Calculated properties

hexagonal dichromium nitride by DFT-LDA -> unit cell volume 82.71 Å³, number of formula units Z 3
lithium aluminum selenide (Pna2_1) by r2SCAN+D4 -> unit cell volume 367.5 Å³, number of formula units Z 4, volume per atom 22.97 Å³
cubic BZO (Pm-3m) by GGA-PBEsol -> unit cell volume 73.16 Å³, number of formula units Z 1, volume per atom 14.63 Å³
ScPtNiCu (Pmmm) by GGA-PBEsol -> unit-cell volume (Z = 1) 54.87 Å³
ScYTa2O8 (P2) by MACE-MPA-0+D3(BJ) (machine-learned potential) -> cell volume V (Z = 1) 147.9 Å³
ZrTiTe4 (P2/m) by r2SCAN+rVV10 -> unit cell volume 174.7 Å³, number of formula units Z 1, volume per atom 29.11 Å³
hcp gold (P6_3/mmc) by BLYP -> unit cell volume (2 atoms) 39.15 Å³
ScF3 (Cmmm) by r2SCAN+rVV10 -> conventional cell volume (32 atoms) 598.1 Å³
AsSeBr (P2_1/m) by rVV10 -> volume of the conventional unit cell (6 atoms) 163.5 Å³
In2C4As2N2H16S7 (C2/c) by r2SCAN+rVV10 -> unit-cell volume 1815 Å³, number of atoms in the cell 132
Sr2RhSi3 (Fmmm) by r²SCAN -> volume of the conventional unit cell (Z = 8) 1108 Å³, volume per atom 23.08 Å³
CdHg3Te4 (P-43m) by r²SCAN -> volume of the unit cell 284.2 Å³, number of formula units Z 1